Simulation summary

Within DFT (r2SCAN), intermetallic Co24Pt5 (space group I-43m) is found to have a states at Fermi level with spin-orbit coupling of 0.87 per eV per atom and a cohesive energy with spin-orbit coupling of 4.75 eV/atom.
Within DFT (r2SCAN), Ti2FeIr (space group P4/mmm) is found to have a states at Fermi level with spin-orbit coupling of 0.52 per eV per atom and a cohesive energy with spin-orbit coupling of 5.71 eV/atom.